formula, symmetry, functional, lowest Γ-point phonon frequency excluding acoustic modes (imaginary reported as negative) [cm^-1]
tetragonal La2Mg2Pd, "I4/mmm, no. 139", HSE, 51.88